Computed values

## Cr₂TiNbO₈ (space group Imm2)
r2SCAN+U results
volume of the unit cell (24 atoms): 249.8 Å³

## Sr3MgSn3 (space group C2/m)
r²SCAN results
volume of the unit cell (28 atoms): 917.3 Å³
volume per atom: 32.76 Å³

## C15 ScNi₂
r²SCAN results
volume of the unit cell (Z = 8): 321.1 Å³

## RbZnGaBr₆ (space group P312)
r2SCAN+D3(BJ)+SOC results
volume of the unit cell (Z = 1): 291.9 Å³

## La3Mg4Zn4 (space group Immm)
r²SCAN results
volume of the unit cell (22 atoms): 530.4 Å³

## Mg₂Cu (space group P6₂22)
EAM (force field) results
remark: doubtful: it relaxed to a cell whose proportions differ from the given one's by over 8%
volume of the unit cell: 352.8 Å³
number of atoms in the cell: 18
volume per atom: 19.60 Å³

## Cs₂AgAuCd₂Se₄ (space group C2/m)
r²SCAN results
volume of the unit cell (20 atoms): 628.8 Å³
volume per atom: 31.44 Å³

## GaAlAs₂ (space group Pmc2₁)
GGA-PBEsol results
volume of the unit cell: 182.6 Å³
number of formula units Z: 2

## silica (space group Ama2)
GGA-PBEsol results
volume of the unit cell: 372.5 Å³
number of formula units Z: 8

## TlGeS₃ (space group P3̄1m)
vdW-DF3-opt2 results
volume of the unit cell: 232.8 Å³
number of formula units Z: 2
volume per atom: 23.28 Å³

## RbHg₂GaTe₄ (space group I222)
PET-OMAD-S+D3(BJ) (machine-learned potential) results
remark: doubtful: it relaxed to a cell whose proportions differ from the given one's by over 8%
volume of the unit cell: 515.9 Å³
number of atoms in the cell: 16

## CuAgO (space group F4̄3m)
SevenNet-0 (machine-learned potential) results
volume of the unit cell (12 atoms): 164.8 Å³
volume per atom: 13.73 Å³

## WIrO₄ (space group Cmmm)
LDA results
volume of the unit cell (12 atoms): 129.7 Å³

## Mn₂FeZn (space group P4/mmm)
GGA-PBEsol results
volume of the unit cell: 46.67 Å³
number of atoms in the cell: 4
volume per atom: 11.67 Å³

## Rb₂CuP (space group Cmcm)
GGA-PBEsol results
volume of the unit cell (Z = 4): 448.8 Å³
volume per atom: 28.05 Å³

## chalcopyrite CdGeP2 (space group I-42d)
PET-MAD-S 1.6+D3(BJ) (machine-learned potential) results
volume of the unit cell (Z = 4): 354.3 Å³

## NbNi₄Ga₃ (space group Im3̄m)
GGA-PBE results
volume of the unit cell: 209.8 Å³
number of formula units Z: 2
volume per atom: 13.11 Å³

## EuLa₄Zn₂Bi (space group I4/mcm)
PBE+U results
volume of the unit cell: 1013 Å³
number of atoms in the cell: 32

## SrBiVO5 (space group P-1)
r²SCAN results
volume of the unit cell (Z = 2): 253.8 Å³

## Li₂MgIn (space group Fm3̄m)
PET-OMAD-S (machine-learned potential) results
volume of the unit cell: 292.7 Å³
number of formula units Z: 4

## Ru₃Ir (space group P6₃/mmc)
OFR2 results
volume of the unit cell (Z = 2): 108.5 Å³
volume per atom: 13.57 Å³

## Mg₂CdAs₂ (space group I4̄2d)
r2SCAN+rVV10 results
volume of the unit cell: 488.0 Å³
number of atoms in the cell: 20

## PtAg₃ (space group Pm3̄m)
EAM (force field) results
volume of the unit cell: 63.72 Å³
number of atoms in the cell: 4

## Ga₃PAs₂ (space group Imm2)
RPBE+D3 results
volume of the unit cell (12 atoms): 272.7 Å³

## K₄SnGeSe₂Te₂ (space group Pm)
LDA results
volume of the unit cell: 348.0 Å³
number of atoms in the cell: 10

## Y3Sc2InN6 (space group Cm)
PET-OMAD-S+D3(BJ) (machine-learned potential) results
volume of the unit cell: 304.4 Å³
number of atoms in the cell: 24
volume per atom: 12.68 Å³

## CoAs₂O₆ (space group P3̄1m)
HSE results
remark: not the ground state
volume of the unit cell (Z = 1): 89.14 Å³

## Rh₂CdIn₃ (space group Fmmm)
LDA results
volume of the unit cell (24 atoms): 483.2 Å³

## AuCu3-type UIr₃
HSE results
volume of the unit cell: 63.96 Å³
number of atoms in the cell: 4

## ScTa₃ (space group P6₃/mmc)
CHGNet 0.3.0 (machine-learned potential) results
volume of the unit cell: 156.3 Å³
number of atoms in the cell: 8

## UPdAs₂ (space group P4/nmm)
PET-OMat-S (machine-learned potential) results
volume of the unit cell: 151.8 Å³
number of formula units Z: 2
volume per atom: 18.97 Å³

## MgHf2C (space group R-3m)
r²SCAN results
volume of the unit cell (hexagonal axes, Z = 3): 216.2 Å³
volume per atom: 18.02 Å³